[r2SCAN] FeSi2 in Fm-3m, +1.5% shear strain between [110] and [001]: density of states within about 0.2 eV of the Fermi energy = 0.842 states/eV per atom, average band velocity magnitude at E_F = 4.240 10⁵ m/s, strain energy = 0.454 meV/atom, shear component of the stress tensor = 0.725 GPa
[WC] ordered CdS0.6Se0.2Te0.2 in #160, at 8 GPa: density of states within about 0.2 eV of the Fermi energy = 0.133 states/eV per atom
[HSEsol] Mo3TiN4 in #187: density of states within about 0.2 eV of the Fermi energy = 0.317 states/eV per atom
[LDA] Mo2Hf2C3 in #166: density of states within about 0.2 eV of the Fermi energy = 0.479 states/eV per atom